[derived from G₀W₀@r2SCAN] orthorhombic Na2MgZnP2 in Ibam, start: r²SCAN: distance of the one-shot GW band gap from 2.3 eV = 0.24 eV